Calculated properties

chromium diboride (R-3m), lattice fixed to that of MoB2 by HSE06 → lowest zone-center optical phonon frequency (negative if imaginary) 210.9 1/cm